DFT results

compound & symmetry & case & functional & remark & result \\
\hline
orthorhombic In$_{2}$Pt$_{2}$Sc & Pmmn, #59 & - & r²SCAN & metallic, and in good metals electrons carry most of the heat & electronic thermal conductivity by Wiedemann Franz at 300 K 29 W/(m K); bulk over shear modulus 3.19; longitudinal sound speed 3.92 km/s; transverse sound speed 1.85 km/s; mean sound speed 2.08 km/s; Debye temperature 227 K; minimum lattice thermal conductivity 0.57 W/(m K) \\
orthorhombic Al$_{2}$Ba$_{3}$Ge$_{2}$ & Immm, #71 & - & r²SCAN & metallic, and in good metals electrons carry most of the heat & electronic thermal conductivity by Wiedemann Franz at 300 K 7.3 W/(m K); bulk over shear modulus 1.60; longitudinal sound speed 3.83 km/s; transverse sound speed 2.24 km/s; mean sound speed 2.48 km/s; Debye temperature 233 K; minimum lattice thermal conductivity 0.46 W/(m K) \\
BaRhCu2 & R3m & - & r²SCAN & metallic, and in good metals electrons carry most of the heat & electronic thermal conductivity by Wiedemann Franz at 300 K 59 W/(m K); bulk over shear modulus 2.84; longitudinal sound speed 3.78 km/s; transverse sound speed 1.85 km/s; mean sound speed 2.08 km/s; Debye temperature 222 K; minimum lattice thermal conductivity 0.53 W/(m K) \\
cubic CoFe$_{2}$Ge & F-43m, #216 & - & r²SCAN & metallic, and in good metals electrons carry most of the heat & electronic thermal conductivity by Wiedemann Franz at 300 K (PBEsol) 56 W/(m K); bulk over shear modulus 2.34; longitudinal sound speed 5.66 km/s; transverse sound speed 2.95 km/s; mean sound speed 3.30 km/s; Debye temperature 435 K; minimum lattice thermal conductivity 1.3 W/(m K) \\
tetragonal CoTa$_{2}$ & I4/mcm, #140 & at 300 K & r²SCAN & metallic, and in good metals electrons carry most of the heat; the lattice part leaves out scattering by electrons, so may be too high & electronic thermal conductivity by Wiedemann Franz at 300 K 15 W/(m K); lattice thermal conductivity (a) 14 W/(m K); lattice thermal conductivity (b) 14 W/(m K); lattice thermal conductivity (c) 28 W/(m K) \\
CoCuSn4 & P4/mmm & - & r²SCAN & metallic, and in good metals electrons carry most of the heat & electronic thermal conductivity by Wiedemann Franz at 300 K 48 W/(m K); bulk over shear modulus 2.20; longitudinal sound speed 3.97 km/s; transverse sound speed 2.11 km/s; mean sound speed 2.36 km/s; Debye temperature 256 K; minimum lattice thermal conductivity 0.61 W/(m K) \\
orthorhombic NiSbTe & Pmn2$_{1}$, #31 & - & r²SCAN & metallic, and in good metals electrons carry most of the heat & electronic thermal conductivity by Wiedemann Franz at 300 K 38 W/(m K); bulk over shear modulus 2.08; longitudinal sound speed 4.29 km/s; transverse sound speed 2.32 km/s; mean sound speed 2.59 km/s; Debye temperature 275 K; minimum lattice thermal conductivity 0.63 W/(m K) \\
cubic AlIrNb$_{6}$ & Pm-3, #200 & - & r²SCAN & metallic, and in good metals electrons carry most of the heat & electronic thermal conductivity by Wiedemann Franz at 300 K 9.8 W/(m K); bulk over shear modulus 2.12; longitudinal sound speed 5.90 km/s; transverse sound speed 3.18 km/s; mean sound speed 3.55 km/s; Debye temperature 409 K; minimum lattice thermal conductivity 1.0 W/(m K) \\
TmFe4B & P6/mmm & - & r²SCAN & metallic, and in good metals electrons carry most of the heat & electronic thermal conductivity by Wiedemann Franz at 300 K (PBEsol) 23 W/(m K); bulk over shear modulus 1.71; longitudinal sound speed 5.69 km/s; transverse sound speed 3.26 km/s; mean sound speed 3.62 km/s; Debye temperature 461 K; minimum lattice thermal conductivity 1.2 W/(m K) \\
Y3Cu4Ge4 & Immm & - & r²SCAN & metallic, and in good metals electrons carry most of the heat & electronic thermal conductivity by Wiedemann Franz at 300 K 35 W/(m K); bulk over shear modulus 1.44; longitudinal sound speed 5.41 km/s; transverse sound speed 3.24 km/s; mean sound speed 3.59 km/s; Debye temperature 412 K; minimum lattice thermal conductivity 0.98 W/(m K) \\
tetragonal AgBaSi$_{3}$ & I4mm, #107 & - & r²SCAN & metallic, and in good metals electrons carry most of the heat & electronic thermal conductivity by Wiedemann Franz at 300 K 34 W/(m K); bulk over shear modulus 1.62; longitudinal sound speed 4.98 km/s; transverse sound speed 2.90 km/s; mean sound speed 3.22 km/s; Debye temperature 347 K; minimum lattice thermal conductivity 0.79 W/(m K) \\
ScMg2Ni & I4/mmm & - & r²SCAN & metallic, and in good metals electrons carry most of the heat & electronic thermal conductivity by Wiedemann Franz at 300 K 41 W/(m K); bulk over shear modulus 2.18; longitudinal sound speed 5.28 km/s; transverse sound speed 2.82 km/s; mean sound speed 3.15 km/s; Debye temperature 353 K; minimum lattice thermal conductivity 0.86 W/(m K) \\